Calculated properties

Q: What does r2SCAN meta-GGA give for ScAuGe [Pnma]?
A: The shortest Au–Ge bond length is 2.56 Å and the shortest Sc–Ge bond length is 2.79 Å.

Task: estimate the QSGW with the vertex result for β-magnesium hydride [Pa-3].
Answer: QP energy gap at the vertex-corrected QSGW level 5.01 eV and E_g^dir (QSGW + vertex) 5.67 eV